According to SevenNet-0 (machine-learned potential), Zn2Al3 (C2/m) has a unit cell volume of 161.9 Å³ and a number of formula units Z of 2.

According to r²SCAN, Zn2Ga9Al (P4/mmm) has a unit cell volume of 209.6 Å³, a number of formula units Z of 1 and a volume per atom of 17.47 Å³.

According to GGA-PBE, Co5Pt13Sn2 (Cmmm) has a cell volume V (40 atoms) of 606.4 Å³.

According to GFN1-xTB (tight binding), SnSi4 (Imm2) has a unit cell volume of 471.2 Å³ and a number of formula units Z of 4.

According to r2SCAN-L, CsCN (Pmmn) has a unit cell volume (6 atoms) of 183.2 Å³.

According to GGA-PBEsol, Pb3Zr2Se7 (I4/mmm) has a conventional cell volume of 660.5 Å³ and a number of atoms in the cell of 24.

According to SevenNet-l3i5 (machine-learned potential), ordered Sn0.25Ge0.75 (P3m1) has a unit cell volume of 106.5 Å³ and a number of atoms in the cell of 4.

At the r²SCAN level, HoPtBe (Pnma) shows a cell volume (12 atoms) of 203.6 Å³ and a volume per atom of 16.97 Å³.

At the EAM (force field) level, MoCu3 (P63/mmc) shows a unit cell volume (8 atoms) of 102.9 Å³.

At the PET-OMAD-S (machine-learned potential) level, Hf2CS MAX phase shows a cell volume of 115.9 Å³ and a number of formula units Z of 2.

At the GGA-PBEsol level, ordered CsMg0.5Cd0.5As0.25P0.75 (Fmm2) shows a volume of the conventional unit cell (48 atoms) of 1384 Å³.

At the r²SCAN level, EuSc4S5 (R-3m) shows a volume of the unit cell (hexagonal axes, 30 atoms) of 566.7 Å³.